Calculated properties

Within GGA-PBEsol, ordered Cs₁.₅K₀.₅S (P-4m2) is found to have an incompressibility of 16 GPa. Within r²SCAN, Sc2ZnN (P63/mmc) is found to have an incompressibility of 106 GPa. CuCd₂GaS₄ (Cm) was studied in r²SCAN, where its incompressibility equals 64 GPa. Within r²SCAN, Y₃Mg₃IrCuZn (P-6) is found to have an incompressibility of 66 GPa. HfFe4Al8 (I4/mmm) was studied in r²SCAN, where its incompressibility equals 131 GPa. HfTiPd₄Zn₂ (P4/mmm) was studied in r²SCAN, where its incompressibility equals 166 GPa. Co₂PdAl₃ (P4/mmm) was studied in SevenNet-l3i5 (machine-learned potential), where its incompressibility equals 188 GPa. CuCdAlS3 (Cm) was studied in PET-OMAD-S (machine-learned potential), where its incompressibility equals 75 GPa. YSc₂Ni₄Ge₄ (Immm) was studied in r²SCAN, where its incompressibility equals 135 GPa. Within r²SCAN, BaZnOS (P3m1) is found to have an incompressibility of 63 GPa. Within r²SCAN, IrGe (P6₃/mmc) is found to have an incompressibility of 206 GPa. SrFeSbO₅ (Pbam) was studied in r²SCAN, where its incompressibility equals 121 GPa. Within PBEsol+D3(BJ), tetragonal perovskite cesium strontium chloride is found to have an incompressibility of 27 GPa. Within r²SCAN, La₂Ag₃Zn (Pmm2) is found to have an incompressibility of 59 GPa. LaAgCuAl₃ (P-6m2) was studied in GGA-PBEsol, where its incompressibility equals 96 GPa. Within r²SCAN, Sc₂PdZn (P4/mmm) is found to have an incompressibility of 101 GPa. V5MnFe4 (P4/mmm) was studied in GGA-PBEsol, where its incompressibility equals 242 GPa. BaY2ZnO5 (Pnma) was studied in r²SCAN, where its incompressibility equals 138 GPa. Within r²SCAN, ThNiRhGa2 (P4/nmm) is found to have an incompressibility of 141 GPa. Sc₄Ag₂HgAl (R-3m) was studied in GGA-PBEsol, where its incompressibility equals 89 GPa. Within r²SCAN, Ca2Ga3Si (Pmm2) is found to have an incompressibility of 58 GPa. Within r²SCAN, ordered Ba₀.₂₅Ca₀.₇₅Al₂ (R3m) is found to have an incompressibility of 54 GPa. Within r²SCAN, SrMgAg5 (I-4m2) is found to have an incompressibility of 66 GPa. Sc₁₂Ni₆Te (Im-3) was studied in r2SCAN+rVV10, where its incompressibility equals 79 GPa. Ag₂ZnAlSe₄ (I-4) was studied in r2SCAN+rVV10, where its incompressibility equals 62 GPa. Sc₅Ni₂Si (I4/mcm) was studied in r²SCAN, where its incompressibility equals 88 GPa. Within r2SCAN+rVV10, copper(I) selenide (C2/m) is found to have an incompressibility of 49 GPa. Within MACE-MPA-0 (machine-learned potential), Mn2Ge2STe3 (R3m) (remark: not the ground state) is found to have an incompressibility of 47 GPa. Within r²SCAN, Ho₆Mn₂₃ (Fm-3m) is found to have an incompressibility of 69 GPa. CuHgZnAlTe₄ (I-4) was studied in r2SCAN+rVV10, where its incompressibility equals 53 GPa. RbAu₃Se₂ (P-3m1) was studied in PET-OMat-S+D3(BJ) (machine-learned potential) (remark: doubtful: it relaxed to a cell whose proportions differ from the given one's by over 8%), where its incompressibility equals 18 GPa. Within r²SCAN, IrZnIn (Pmmm) is found to have an incompressibility of 134 GPa.